Computed values

Compound	Space group	Method	Remark	ω_max(Γ) [cm⁻¹]
La2MnInSe5	Cmc21	r2SCAN+rVV10	has imaginary modes; without LO-TO splitting	224